Simulation summary

Nb3Mo4 [R3m]; DFT (PBEsol); lowest optical phonon at the zone centre (negative if imaginary) 166.4 cm⁻¹; resistivity from phonons at 300 K (in the basal plane) 5.514 μΩ cm; resistivity from phonons at 300 K (along c) 6.085 μΩ cm; electron-phonon coupling constant λ 0.266; electrons' mean free path at 300 K 15.25 nm